First-principles data

| compound | symmetry | case | theory | remark | surface energy [J/m²] | experiment |
|---|---|---|---|---|---|---|
| tetragonal Ti2FePtSb2 (110) surface | No. 122 | 8.5 Å thick | GGA-PBEsol | - | 1.78 | - |
| orthorhombic Mo4Al3B4 (001) surface | No. 71 | - | r²SCAN | - | 1.14 | - |
| cubic Sr2PrSbO6 (311) surface | No. 225 | - | r²SCAN | perhaps lowered by a distortion | 1.10 | - |
| tetragonal DyRh2Si2 (113) surface | No. 129 | - | r²SCAN | - | 1.71 | - |
| Sc2RuZn2 | I4/mmm | (101) surface, 6.3 Å film | HSE | doubtful: it includes the strain energy of another functional's geometry | 1.76 | - |
| Ir2Si3Te3 | R-3 | (2-1-13) surface | r²SCAN+D4 | - | 1.25 | - |
| Sc2AgZn16 | R3m | (01-11) surface | r²SCAN | - | 1.20 | - |
| ZrWMo | Imma | (001) surface | r²SCAN | - | 3.07 | - |
| SrCu4Ag | Cmmm | (010) surface | r²SCAN | - | 0.94 | - |
| SrPbTe2 | P-3m1 | (01-13) surface | r²SCAN+rVV10 | - | 0.42 | - |
| tetragonal CaZr(AsO4)2 (100) surface | No. 119 | top layer O, then O and CaZrAs2O4 | r²SCAN | - | 0.61 | - |
| ceria (CeO2) | Fm-3m | (111) surface, 9.3 Å film | GGA-PBEsol | - | 0.81 | CeO2 (Fm-3m): mean surface energy 0.86 J/m² (surface enthalpy, hydrated surface, averaged over facets, calorimetry on nanoparticles) |
| triclinic C8H9CoNO6 (110) surface | No. 2 | top layer H (out of HON), then 2 H (out of 3 H), H (out of 3 H), ON (out of HON) and 2 H | r²SCAN+rVV10 | - | 0.23 | - |
| monoclinic KNaTl2O2 (010) surface | No. 8 | 7.1 Å thick | WC | doubtful: it includes the strain energy of another functional's geometry | 0.31 | - |
| monoclinic Mg8FeIn7F40 (31-1) surface | No. 5 | - | r²SCAN | may be polar | 0.68 | - |
| fibrous red P (001) surface | - | top layer P, then 3 P | r²SCAN+rVV10 | - | 0.18 | - |
| orthorhombic SrSiO3 (010) surface | No. 33 | 16.9 Å thick | r²SCAN+D3(BJ)-ATM | - | 0.70 | - |
| Ca5ZnPb3 | P63/mcm | (11-20) surface, 9.4 Å film | r²SCAN | - | 0.82 | - |
| orthorhombic YPd2Si (201) surface | No. 62 | - | r²SCAN | - | 1.45 | - |
| SbSe2 | P-3m1 | (11-22) surface | r²SCAN+rVV10 | - | 0.32 | - |
| tetragonal AgHg2InTe4 (101) surface | No. 121 | - | r²SCAN | perhaps lowered by a distortion | 0.22 | - |
| Mg2PtGa | P63/mmc | (10-12) surface | r²SCAN | - | 1.19 | - |
| tetragonal Y5Ni2Bi (101) surface | No. 140 | top layer a half-occupied layer of Y, then Y and Ni | r²SCAN | - | 1.06 | - |
| tetragonal Tb2MgGe2 (221) surface | No. 127 | - | GGA-PBEsol | - | 1.41 | - |
| monoclinic BaAuBiSe3 (100) surface | No. 11 | 8.4 Å thick | GGA-PBEsol | - | 0.44 | - |
| gamma-GaSe (0001) surface | - | - | r²SCAN+rVV10 | - | 0.13 | - |
| double perovskite Ca2ScTaO6 (001) surface | - | - | r²SCAN | - | 1.36 | - |
| orthorhombic K2NaInSb2 (110) surface | No. 64 | top layer K, then Sb and Na | r²SCAN+rVV10 | - | 0.49 | - |
| UO3 | P212121 | (100) surface | r²SCAN | - | 0.65 | - |
| orthorhombic Ag2ZnScF7 (110) surface | No. 44 | - | r²SCAN | - | 0.55 | - |
| hexagonal LaMg4Cu (11-20) surface | No. 189 | - | r²SCAN | - | 0.91 | - |
| trigonal LaSc(PO4)2 (01-12) surface | No. 164 | top layer 2 O, then O | r²SCAN | - | 0.85 | - |